[an optimally tuned hybrid (PBE-based)] La2ZnO4 in Pnma: tuned short-range Fock exchange fraction α = 23.9 %, spread of the Wannier function used for tuning = 1.59 Å²
[r2SCAN] rhombohedral MgLa2ZrO6 in R3 (remark: doubtful): electron band mass = 2.19 mₑ
[r2SCAN+rVV10] orthorhombic Sr2MnInSe5 in Cmc21: formation energy per atom = -1.41 eV/atom
[PET-OMAD-S (machine-learned potential)] trigonal Tl2S in P-3m1, cell parameters taken from Tl2Se (remark: doubtful: a control may not isolate what it is meant to, or may not be quite as described): VRH shear modulus G = 8.43 GPa, modulus of elasticity (Hill average) = 21.03 GPa, elastic tensor component C11 = 29.62 GPa, elastic tensor component C12 = 7.01 GPa, elastic tensor component C13 = 10.56 GPa, elastic tensor component C33 = 14.62 GPa